| formula | symmetry | system | functional | remark | result |
|---|---|---|---|---|---|
| monoclinic HfO2 | P21/c | N on O's site next to interstitial F | r²SCAN | N_O–F_i can rearrange into a lower defect | metastable transition level above valence band (-1/-2) 1.41 eV |
| HfSiO4 | I41/amd | Si vacancy | PBE0 | v_Si can rearrange into a lower defect | metastable transition level above valence band (-1/-2) 3.89 eV; metastable transition level above valence band (-2/-3) 3.13 eV |
| alpha-Al2O3 | - | F_{O}-Ca_{Al} | r²SCAN | - | metastable transition level above valence band (-1/-2) 6.47 eV |